Task: estimate the r²SCAN+rVV10 result for Pa3TaSb5 (P63/mcm).
Answer: magnetic moment 3.46 μB per formula unit

Q: What does revTPSS give for L12 ScRh₃?
A: The total magnetic moment is 0.00 μB per formula unit.

Q: What does PBE+U give for strontium thallium vanadium oxide (Sr₄TlV₃O₁₂) (I4/mmm) (remark: another spin order may be lower)?
A: The magnetic moment per formula unit is 2.0 μB.

Q: What does PBEsol give for the Ti-Co-Ni compound TiCoNi₂ (P4/mmm)?
A: The total magnetic moment per formula unit is 0.72 μB.

Task: estimate the r²SCAN+U result for barium cobalt tantalum oxide (Ba₂CoTaO₆) (C2/c).
Answer: net magnetic moment 0.00 μB per formula unit

Task: estimate the r²SCAN result for titanium ruthenium germanide (TiRuGe) (P6̄2m).
Answer: magnetic moment 0.00 μB/formula unit

Q: What does r²SCAN give for protactinium ruthenium germanide (PaRu₂Ge₂) (I4/mmm)?
A: The total magnetic moment is 0.81 μB/formula unit.

Q: What does LAK give for copper fluoride (CuF) (I4/mmm)?
A: The total magnetic moment per formula unit is 0.07 μB.

Q: What does r²SCAN give for the Mn-Fe compound Mn₅Fe₂ (C2/c)?
A: The magnetic moment is 0.00 μB/formula unit.

Task: estimate the HSE06 result for PbHfO3 (P4mm).
Answer: magnetic moment per formula unit 0.00 μB

Q: What does HSEsol give for indium tin bromide (InSn₂Br₅) (I4/mcm)?
A: The M_tot is 0.00 μB per formula unit.

Task: estimate the r²SCAN+rVV10 result for PbTeO₃ (P2₁/m).
Answer: net magnetic moment 0.00 μB per formula unit

Q: What does r²SCAN give for Sc₂Ge₃O₉ (P6₃/mcm)?
A: The magnetic moment per formula unit is 0.00 μB.

Q: What does r²SCANh give for aluminum titanium oxide (AlTi₁₅O₃₂) (P4̄m2) (remark: the magnetic order is undecided)?
A: The net magnetic moment is 1.00 μB/formula unit.

Q: What does r²SCAN give for rhodium selenide (RhSe) (P6₃/mmc)?
A: The net moment is 0.00 μB/formula unit.

Q: What does r²SCAN+rVV10 give for C₁₂H₁₀CuN₆S₂ (C2/c)?
A: The net moment is 0.00 μB/formula unit.

Task: estimate the r²SCAN result for potassium telluride (KTe₂) (I4/mcm).
Answer: total magnetic moment per formula unit 0.00 μB

Q: What does rMS-RPBEl give for the Mg-Ti-Fe compound MgTi₃Fe₄ (R3̄m) (remark: doubtful; another spin order may be lower)?
A: The total spin moment is 3.63 μB/formula unit.

Task: estimate the r²SCAN+D4 result for mercury niobium oxide (HgNb₂O₆) (C2/m).
Answer: M_tot 0.00 μB per formula unit

Q: What does PBE give for potassium iron hafnium oxide (KFeHf₂O₆) (Amm2) (remark: another spin order may be lower)?
A: The total magnetic moment is 5.0 μB per formula unit.

Q: What does rev-vdW-DF2 give for MnBi₂Se₂Te₂ (R3m) (remark: another spin order may be lower)?
A: The magnetic moment is 5.00 μB per formula unit.

Q: What does r²SCAN-L give for the Fe-Co-In compound Fe₄CoIn₂ (R3̄m)?
A: The net magnetic moment is 10.5 μB/formula unit.

Q: What does PBEsol give for manganese selenide (MnSe) (I4̄m2)?
A: The net moment m per formula unit is 0.00 Bohr magnetons.

Q: What does PBE+U give for lanthanum manganese zirconium oxide (La₃Mn₅ZrO₁₄) (P321) (remark: another spin order may be lower)?
A: The net magnetic moment is 20.0 μB per formula unit.

Task: estimate the r²SCAN+rVV10 result for RaZrS3 (P63/mmc).
Answer: total spin moment 0.00 μB/formula unit

Q: What does RPBE give for PbCoSO (Cmcm) (remark: another spin order may be lower)?
A: The total spin moment is 3.00 μB/formula unit.

Task: estimate the PBEsol result for the Fe-Ir-Pt compound Fe₂Ir₄Pt₃ (C2/m) (remark: not the ground state).
Answer: net moment m per formula unit 5.69 Bohr magnetons

Task: estimate the r²SCAN+rVV10 result for Ag₂HgGeS₄ (Pc).
Answer: net magnetic moment 0.00 μB/formula unit

Task: estimate the r²SCAN result for the Li-Sr-Zn compound Li₂SrZn₄ (I4/mmm).
Answer: total magnetic moment 0.00 μB/formula unit

Task: estimate the r²SCAN result for zirconium cadmium oxide (Zr₃CdO) (Pm3̄m).
Answer: magnetic moment 0.00 μB/formula unit

Task: estimate the r²SCAN result for hexagonal La2O3 (P-3m1).
Answer: net moment 0.00 μB/formula unit

Q: What does PBE give for the Mg-Fe-Hg compound Mg₁₆Fe₁₂Hg (Cm) (remark: another spin order may be lower)?
A: The total spin moment is 12.44 μB/formula unit.